Computed values

Calculations on NbMn2Pd8 (C2/m) with r2SCAN meta-GGA yield a cell volume per atom of 15.1 Å^3/atom. With Stillinger-Weber (force field), we obtain for Zn6Hg2S6TeSe (Imm2) a cell volume per atom of 22.6 Å^3/atom.